First-principles data

| Compound | Symmetry | System | Method | Threshold energy for strong absorption (10 per micrometer) [eV] | Reflectance R at λ = 589 nm [%] | Real part of the complex refractive index at 589 nm | Extinction coefficient at 589 nm | Real part of the complex refractive index at 193 nm | Extinction coefficient at 193 nm | lab value |
|---|---|---|---|---|---|---|---|---|---|---|
| Ca3PSb | Pmmn | - | TASK | 2.597 | 24.65 | 2.971 | 0.051 | 1.792 | 1.846 | - |
| CaZrPb2O6 | F-43m, No. 216 | - | SCAN | 3.791 | 17.35 | 2.428 | 0.000 | 2.116 | 1.361 | - |
| CdSnMg2Te4 | I-4 | - | HSE06 hybrid DFT | 2.071 | 36.19 | 3.908 | 0.638 | 1.449 | 2.208 | - |
| Ca5Bi2O2 | P4/mmm | +3.6% biaxial strain in the (001) plane, other dimensions held | GW (G0W0@HSE06) | 2.674 | 23.82 | 2.906 | 0.000 | 1.193 | 2.134 | - |
| sodium sulfhydrate | P4/nmm, No. 129 | - | HSE06+D3 | 5.107 | 7.052 | 1.723 | 0.000 | 2.283 | 0.266 | - |
| TiZr2S5Se | Cm, No. 8 | - | r2SCAN+rVV10 | 1.425 | 39.96 | 3.590 | 1.687 | 1.956 | 1.906 | - |
| lanthanum(III) fluoride | P63/mmc, No. 194 | ε_[0001] = -1%, uniaxial | HSE06 hybrid DFT | 10.05 | 5.562 | 1.617 | 0.000 | 1.715 | 0.000 | unstrained LaF3 (P-3c1): refractive index = 1.6 (approximate) |
| ordered Li3Ba2Ta0.5Nb0.5N4 | C2, No. 5 | - | DFT (PBEsol) | 2.825 | 23.17 | 2.856 | 0.000 | 1.913 | 1.811 | - |